NaRuF4 (Fdd2)
functional: a test of r2SCAN's magnetic order (no splitting calculated)
mean AM spin splitting at the HSE06 level: 0.000 eV

CoFeVO₅ (Pnma)
functional: a study of an altermagnet's splitting in HSE06 (with r2SCAN+U's k-mesh correction)
remark: from a coarse k-mesh
mean AM spin splitting at the HSE06 level: 0.020 eV

CrSbO₄ (chromium antimonate) (I4₁md)
functional: a study of an altermagnet's splitting in HSE06 (with PBE+U's k-mesh correction)
mean AM spin splitting at the HSE06 level: 0.074 eV

MnZn₂P₂ (Fdd2)
functional: a study of an altermagnet's splitting in HSE06 (with r2SCAN+rVV10's k-mesh correction)
remark: from a coarse k-mesh
mean AM spin splitting at the HSE06 level: 0.048 eV

CrTiSiO₅ (C2)
functional: a test of r2SCAN+U's magnetic order (no splitting calculated)
mean AM spin splitting at the HSE06 level: 0.000 eV

CaReO₃ (Pnma)
functional: a study of an altermagnet's splitting in HSE06 (with r2SCAN's k-mesh correction)
mean AM spin splitting at the HSE06 level: 0.019 eV

Co₂(PO₄)(OH) (cobalt hydroxyphosphate) (Cc)
functional: a study of an altermagnet's splitting in HSE06 (with r2SCAN+U's k-mesh correction)
remark: from a coarse k-mesh
mean AM spin splitting at the HSE06 level: 0.071 eV

RbMnO₂ (Pnma)
functional: a test of r2SCAN's magnetic order (no splitting calculated)
mean AM spin splitting at the HSE06 level: 0.000 eV

LaCrOSe2 (Pnma)
functional: a test of r2SCAN's magnetic order (no splitting calculated)
mean AM spin splitting at the HSE06 level: 0.000 eV

NiOsO3(OH) (Cc)
functional: a study of an altermagnet's splitting in HSE06 (with r2SCAN+U's k-mesh correction)
remark: from a coarse k-mesh
mean AM spin splitting at the HSE06 level: 0.096 eV

Rb₂TcCl₆ (rubidium hexachlorotechnetate(IV)) (Fm3̄m)
functional: a test of r2SCAN+rVV10's magnetic order (no splitting calculated)
mean AM spin splitting at the HSE06 level: 0.000 eV

Cs2LiMnH6 (P-3m1)
functional: a test of r2SCAN's magnetic order (no splitting calculated)
mean AM spin splitting at the HSE06 level: 0.000 eV

Li₃NiMn₂F₁₂ (I4₁md)
functional: a study of an altermagnet's splitting in HSE06 (with r2SCAN+U's k-mesh correction)
remark: from a coarse k-mesh
mean AM spin splitting at the HSE06 level: 0.084 eV

NbI₃ (niobium triiodide) (P6₃/mcm)
functional: a test of r2SCAN+rVV10's magnetic order (no splitting calculated)
mean AM spin splitting at the HSE06 level: 0.000 eV

MnTiO₄ (I4₁/a)
functional: a study of an altermagnet's splitting in HSE06 (with r2SCAN+U's k-mesh correction)
remark: from a coarse k-mesh
mean AM spin splitting at the HSE06 level: 0.025 eV

V₂OCl₂ (I4/mmm)
functional: a study of an altermagnet's splitting in HSE06 (with r2SCAN's k-mesh correction)
mean AM spin splitting at the HSE06 level: 0.578 eV

VF2 (P42/mnm)
functional: a test of r2SCAN's magnetic order (no splitting calculated)
mean AM spin splitting at the HSE06 level: 0.000 eV

FeO (I41/acd)
functional: a study of an altermagnet's splitting in HSE06 (with r2SCAN+U's k-mesh correction)
remark: from a coarse k-mesh
mean AM spin splitting at the HSE06 level: 0.480 eV

CuFeBr4 (P-42c)
functional: a study of an altermagnet's splitting in HSE06 (with r2SCAN+rVV10's k-mesh correction)
remark: from a coarse k-mesh
mean AM spin splitting at the HSE06 level: 0.051 eV

FeMoO(PO4) (Imma)
functional: a test of r2SCAN+U's magnetic order (no splitting calculated)
mean AM spin splitting at the HSE06 level: 0.000 eV

ZnFe₃O₄ (P4₂/mmc)
functional: a study of an altermagnet's splitting in HSE06 (with r2SCAN+U's k-mesh correction)
remark: from a coarse k-mesh
mean AM spin splitting at the HSE06 level: 0.793 eV

RbCrCl3 (Cc)
functional: a study of an altermagnet's splitting in HSE06 (with r2SCAN+U's k-mesh correction)
mean AM spin splitting at the HSE06 level: 0.082 eV

BaRuO₄ (P2₁)
functional: a test of r2SCAN's magnetic order (no splitting calculated)
mean AM spin splitting at the HSE06 level: 0.000 eV

MnGeP₂ (manganese germanium diphosphide) (I4̄2d)
functional: a study of an altermagnet's splitting in HSE06 (with r2SCAN's k-mesh correction)
mean AM spin splitting at the HSE06 level: 0.048 eV

Zn₂InCr₃O₈ (C2)
functional: a test of r2SCAN's magnetic order (no splitting calculated)
mean AM spin splitting at the HSE06 level: 0.000 eV

SrCaCo₂O₅ (Pmc2₁)
functional: a test of r2SCAN's magnetic order (no splitting calculated)
mean AM spin splitting at the HSE06 level: 0.000 eV

RbCuF₃ (rubidium copper trifluoride) (I4/mcm)
functional: a test of r2SCAN+rVV10's magnetic order (no splitting calculated)
mean AM spin splitting at the HSE06 level: 0.000 eV

K₃TiF₆ (P2₁/c)
functional: a test of r2SCAN+U's magnetic order (no splitting calculated)
mean AM spin splitting at the HSE06 level: 0.000 eV

CoIBr (Cc)
functional: a study of an altermagnet's splitting in HSE06 (with r2SCAN+U's k-mesh correction)
remark: from a coarse k-mesh
mean AM spin splitting at the HSE06 level: 0.066 eV

CrF₃ (chromium(III) fluoride) (Fd3̄m)
functional: a test of r2SCAN+U's magnetic order (no splitting calculated)
mean AM spin splitting at the HSE06 level: 0.000 eV

CsBa2Fe2F11 (I4/mmm)
functional: a test of r2SCAN+U's magnetic order (no splitting calculated)
mean AM spin splitting at the HSE06 level: 0.000 eV

Cs2Cr2Cl5F (C2)
functional: a study of an altermagnet's splitting in HSE06 (with r2SCAN+U+rVV10's k-mesh correction)
mean AM spin splitting at the HSE06 level: 0.062 eV